Computed values

1. titanium tin oxide TiSnO4 in Cmmm: r2SCAN unit cell volume 135.0 Å³, number of atoms in the cell 12
2. yttrium niobium boride YNbB3 in P21/m: r2SCAN unit cell volume (Z = 2) 122.1 Å³
3. Ca3OS5 in Imm2: MACE-MPA-0 (machine-learned potential) unit cell volume 413.0 Å³, number of atoms in the cell 18
4. hexagonal OZr: r2SCAN unit cell volume (Z = 3) 77.22 Å³
5. nickel phosphide NiP2 in Pnnm: PET-OMat-S (machine-learned potential) unit cell volume 83.60 Å³, number of formula units Z 2, volume per atom 13.93 Å³
6. silver bismuth molybdenum oxide AgBiMo2O8 in I-4m2: r2SCAN unit cell volume 368.6 Å³, number of atoms in the cell 24, volume per atom 15.36 Å³
7. rubidium lithium fluoride Rb4LiF5 in R-3m: SevenNet-0 (machine-learned potential) unit cell volume (hexagonal axes) 609.5 Å³, number of atoms in the cell 30
8. Ba-Ag-Au compound Ba2AgAu in Amm2: r2SCAN unit cell volume (Z = 2) 279.3 Å³
9. InPS2Zn2 in P3m1: r2SCAN+rVV10 unit cell volume 129.5 Å³, number of atoms in the cell 6
10. Ag in Im-3m: SevenNet-l3i5 (machine-learned potential) unit cell volume (2 atoms) 36.33 Å³
11. AgGa2SbTe2 in I-4m2: PBE0+SOC unit cell volume 363.0 Å³, number of atoms in the cell 12
12. CsErZnSe3 in Cmcm: B3LYP unit cell volume (24 atoms) 771.8 Å³
13. Nb-Cr compound Nb3Cr in C2/m: PET-OMat-S (machine-learned potential) unit cell volume 133.4 Å³, number of formula units Z 2, volume per atom 16.68 Å³
14. Mg3Pt6CoNi2 in C2/m: GAM (remark: doubtful: it relaxed to a cell whose proportions differ from the given one's by over 8%) unit cell volume (Z = 2) 354.8 Å³
15. Mg2SSe in P-4m2: SCAN unit cell volume 97.32 Å³, number of atoms in the cell 4
16. TaAu6Sb in P4/mmm: PBEsol unit cell volume 145.1 Å³, number of formula units Z 1, volume per atom 18.14 Å³
17. strontium tantalum oxide SrTaO3 in I4/mcm: SevenNet-l3i5 (machine-learned potential) unit cell volume 267.2 Å³, number of formula units Z 4
18. Rb-Ni-In compound Rb2Ni9In11 in R-3m: r2SCAN unit cell volume (hexagonal axes, Z = 3) 1393 Å³
19. hafnium molybdenum silicide HfMoSi in P-62m: PBEsol unit cell volume 145.2 Å³, number of atoms in the cell 9
20. magnesium titanium nitride MgTi3N4 in Pm-3m: r2SCAN unit cell volume (8 atoms) 75.84 Å³
21. lead aluminum gallium oxide Pb2AlGa3O8 in P1: SevenNet-l3i5 (machine-learned potential) unit cell volume (14 atoms) 217.5 Å³
22. V-Cu-Pd compound V2Cu3Pd3 in C222: HSE03 (remark: not the ground state; doubtful) unit cell volume (16 atoms) 225.9 Å³
23. Cd-La-Sc compound Cd6LaSc in P4/mmm: r2SCAN unit cell volume 183.9 Å³, number of formula units Z 1, volume per atom 22.98 Å³
24. Pt-Ni-Al compound PtNi2Al3 in P4/mmm: r2SCAN unit cell volume 75.88 Å³, number of atoms in the cell 6
25. cobalt gallium germanide Co2GaGe in P4/mmm: r2SCAN unit cell volume 47.12 Å³, number of formula units Z 1
26. B2N3Sb in Fmm2: rev-vdW-DF2 unit cell volume (Z = 4) 271.1 Å³, volume per atom 11.30 Å³
27. La-Mg-Pt-Al compound LaMgPt4Al2 in R-3m: r2SCAN unit cell volume (hexagonal axes) 428.9 Å³, number of formula units Z 3
28. Ti-Nb-Zn compound TiNb3Zn in I4mm: r2SCAN unit cell volume (10 atoms) 170.0 Å³, volume per atom 17.00 Å³
29. LaCoSi in P4/nmm: SevenNet-0 (machine-learned potential) unit cell volume (Z = 2) 120.5 Å³
30. Li-Ca-Ga compound LiCa2Ga in Amm2: r2SCAN unit cell volume 222.8 Å³, number of atoms in the cell 8
31. CFeSe2Ta in P3m1: sX-LDA unit cell volume (Z = 1) 77.43 Å³, volume per atom 15.49 Å³
32. barium titanium tin oxide Ba2TiSnO6 in P4/mmm: r2SCAN unit cell volume 134.6 Å³, number of atoms in the cell 10